Computed values

SnZnNa2SeTe3 (Cm, no. 8); DFT-PBEsol (remark: without LO-TO splitting); top zone-centre optical mode 214 cm-1
WCo4Al (P-3m1); MACE-MPA-0 (machine-learned potential); mean atomic volume 11.9 A^3/atom
SrCu4Au3O12 (Im-3); DFT-r2SCAN; size of the spin moment per copper atom with spin-orbit interaction included 0.75 Bohr magnetons; net spin magnetic moment including spin–orbit interaction 0.77 μB per formula unit
PtLa3NTe (P21/m, no. 11); r2SCAN+rVV10; average Bader charge of La 1.62 e; average Bader charge of Pt -1.81 e; average Bader charge of N -1.66 e; average Bader charge of Te -1.37 e
amorphous B61C27N12 at 1.921 g/cm³; r2SCAN+rVV10 (remark: a learned potential made the glass); elastic modulus 186.764 GPa; mean coordination number 3.703; average nearest-neighbor bond length 1.618 Å; energy of formation from the elements 0.066 eV per atom; scalar pressure -5.193 GPa
CuAg5Ni4 (P4/mmm, no. 123); MACE-MPA-0 (machine-learned potential) (remark: without LO-TO splitting); top zone-centre optical mode 200 cm-1
C16H12NiO12(102) surface (P-1, no. 2), H-terminated, with half a plane of H, O, O and CO2 beneath; r2SCAN+rVV10; specific surface energy 0.22 J m⁻²
Co5NiCu4 (P3m1), Ir substituting for Co (site 1 of 5), 6.67% Ir; DFT-PBEsol; DOS within ~0.4 eV of EF 0.931 states/eV per atom; degree of spin polarisation around EF -53.69 %; net spin magnetic moment per cell 22.69 Bohr magnetons; maximum local spin moment 1.613 Bohr magnetons
In2Ir2Mg (Immm, no. 71); DFT-r2SCAN; absorption cross section per unit volume of a small sphere in water from 400 to 700 nm 19 μm²/μm³; absorption cross section per unit volume of a small sphere in water from 700 to 1350 nm 6.9 μm²/μm³
rhombohedral LaAlO3 (R-3c), -4.5% biaxial strain in the (0001) plane, other dimensions held; SG4; strain energy 75.19 meV atom⁻¹; mean in-plane stress (negative in compression) -27.36 GPa
V12Al3As (Pmmm); DFT-r2SCAN; average Bader charge of V 0.23 e; average Bader charge of Al -0.41 e; average Bader charge of As -1.51 e
Ta3NaRb2O9 (P-3m1, no. 164), at the lattice parameters of K2NaTa3O9; r2SCAN+D3(BJ)-ATM (remark: without LO-TO splitting); top zone-centre optical mode 935 cm-1
fct iron platinum, evaluated at temperature T = 300 K; DFT-r2SCAN (remark: metallic, and in good metals electrons carry most of the heat; the lattice part leaves out scattering by electrons, so may be too high); carrier thermal conductivity LσT at 300 K calculated with PBEsol 190 W/(m·K); κph 8.6 W/(m·K); κL (isotopically pure) 8.6 W/(m·K); polycrystalline lattice thermal conductivity (100 nm grain size) 6.1 W/(m·K); thermal diffusivity of the lattice 3.0 mm²/s; volumetric heat capacity at constant volume 2.83 MJ/(m³ K); heat-capacity-weighted anharmonic linewidth (% of frequency) 2.8
Cu2LaBa2TlO7 (Pmm2, no. 25); r2SCAN+U; size of the spin moment per copper atom with spin-orbit interaction included 0.58 Bohr magnetons
CaBiSbO6 (P-31c), at 600 K; DFT-r2SCAN; phonon frequency below which 50% of the heat is carried for a grain size of 100 nm 75 cm-1; phonon frequency below which 90% of the heat is carried for a grain size of 100 nm 228 cm-1
Tl4BaTe7 (C2); DFT-HSE06; computed VBM–CBM gap 0.44 eV